formula  symmetry  method  theoretical VBM–CBM gap [eV]
Ta2Nb4Si5  Ibam  r2SCAN meta-GGA  0.0